Crystal	Symmetry	Theory	Remark	Result
Ni3AuSn3	#8	PBEsol	-	cell volume V 235.2 Å³; number of formula units Z 2; volume per atom 16.80 Å³
Fe2CoNi	#123	SevenNet-0 (machine-learned potential)	-	cell volume V (Z = 1) 45.56 Å³; volume per atom 11.39 Å³
CdTiN2	I41/amd	PBEsol	-	cell volume V (16 atoms) 181.2 Å³
ZrNbO4	#123	MACE-MPA-0 (machine-learned potential)	-	cell volume V 65.94 Å³; number of atoms in the cell 6; volume per atom 10.99 Å³
Sc3IrAu2	P4/mmm	r2SCAN	-	cell volume V (Z = 1) 110.5 Å³
Nb4B2SnS	P-6m2	PBEsol	-	cell volume V (Z = 1) 119.5 Å³
hcp Cd	P63/mmc	r2SCAN	doubtful: it relaxed to a cell whose proportions differ from the given one's by over 8%	cell volume V (2 atoms) 43.91 Å³
LiBa(CO3)F	#188	HSE06+D3	-	cell volume V 177.9 Å³; number of formula units Z 2; volume per atom 12.71 Å³
WMo8	I4/mmm	r2SCAN	-	cell volume V (Z = 2) 282.1 Å³
ordered W0.25Mo0.75	#63	r2SCAN	-	cell volume V 251.4 Å³; number of atoms in the cell 16
double perovskite Cs2AgGaBr6	Fm-3m	PET-OMat-S (machine-learned potential)	-	cell volume V (Z = 4) 1325 Å³
Li2Cu2O3	#123	r2SCAN	-	cell volume V 62.58 Å³; number of formula units Z 1